Simulation summary

rhombohedral In4NAsSb2 (R3m, rhombohedral) by LDA -> unit cell volume (hexagonal axes, 24 atoms) 648.4 Å³